Simulation summary

Within BEEF-vdW, ZrCr2Mn [F-43m, No. 216] is found to have a volume of 14 Å³/atom.
Y2Ir5Zn5 [Pmmm] was studied in DFT (r2SCAN), where its absorption cross section per unit volume of a small sphere in water from 400 to 700 nm equals 19 μm²/μm³ and its absorption cross section per unit volume of a small sphere in water from 700 to 1350 nm equals 4.5 μm²/μm³.
Ti4Ir2In5 [P2/m] was studied in DFT (r2SCAN), where its plasma energy ħω_p equals 1.96 eV, its √⟨v_F²⟩ equals 2.81 ×10⁵ m/s, its resistivity–mean free path product (ρλ) equals 40.6 ×10⁻¹⁶ Ω m², its lowest plasma frequency ω_p equals 1.48 eV, its maximum plasma frequency equals 2.20 eV and its resistivity–mean free path product along the best axis equals 31.0 ×10⁻¹⁶ Ω m².
Mg3Ir4Si [I4/mmm] was studied in DFT (r2SCAN), where its absorption cross section per unit volume of a small sphere in water from 400 to 700 nm equals 18 μm²/μm³ and its absorption cross section per unit volume of a small sphere in water from 700 to 1350 nm equals 9.3 μm²/μm³.
AuCrSe2 [R-3m, No. 166] was studied in DFT (r2SCAN), where its enthalpy of formation equals -0.6 eV/atom.
Within HSE06 with spin–orbit coupling, hole carriers in lunar caustic [R3c, No. 161] is found to have a largest ratio of power factor to scattering time at 300 K of 22 ×10¹⁰ W/(m K² s), a largest ratio of power factor to scattering time at 600 K of 30 ×10¹⁰ W/(m K² s) and a largest ratio of power factor to scattering time at 900 K of 29 ×10¹⁰ W/(m K² s).
Within DFT (r2SCAN), SrIr2Zn9 [I41/amd, No. 141] is found to have an average Bader volume per Sr atom of 18.4 Å3, an average Bader volume per Ir atom of 22.1 Å3 and an average Bader volume per Zn atom of 14.5 Å3.
Within DFT (r2SCAN), Hf2Fe2Al [Cmmm, No. 65] is found to have a calculated band gap of 0.0 eV.
the AlPSb (31.25% Sb)/Ge interface grown on GaAs(110) was studied in HSE06 with spin–orbit coupling, where its E_v(AlP0.6875Sb0.3125) - E_v(Ge) equals -0.871 eV, its calculated band gap E_g of AlP0.6875Sb0.3125 equals 1.407 eV and its calculated band gap E_g of Ge equals 0.711 eV.
HfTa2Fe3 [P4/mmm, No. 123] was studied in DFT (r2SCAN), where its shortest Ta–Fe bond length equals 2.60 Å and its shortest Hf–Fe bond length equals 2.78 Å.
Within r2SCAN+rVV10, BaSbSe2F [P-1, No. 2] is found to have a density-of-states mass m_d* for holes of 5.5 m_0, a valence band effective density of states N_v at 300 K of 3.3e+20 cm^-3 and an energy separation between the two highest valence bands of 0.00 eV.
Within DFT (r2SCAN), Nb2FeB2 [Immm, No. 71] is found to have an absorption cross section per unit volume of a small sphere in water from 400 to 700 nm of 12 μm²/μm³ and an absorption cross section per unit volume of a small sphere in water from 700 to 1350 nm of 5.0 μm²/μm³.
Within r2SCAN+rVV10, SrIBr2 [C2/m, No. 12] is found to have a hole effective mass along [010] of 0.89 m_0 and a hole effective mass along a direction 25° from [101] of 44 m_0.
Within DFT (PBEsol), ordered Sn0.8Ge0.2S0.8Se0.2 [Cm, No. 8] is found to have a calculated energy separation between the highest filled and lowest empty states of 0.041 eV.
Within DFT (PBEsol), AgIn3Sb2Te2 [P-4m2, No. 115] is found to have a volume of 34 Å³/atom.
barium zinc tungstate [Fm-3m, No. 225] was studied in GW (G0W0@r2SCAN), where its calculated minimum direct band gap equals 4.87 eV, its Z(VBM) equals 0.75, its quasiparticle weight at the conduction band minimum equals 0.80, its calculated E_g^SOC equals 4.78 eV and its calculated smallest same-k valence-to-conduction gap with SOC equals 4.84 eV.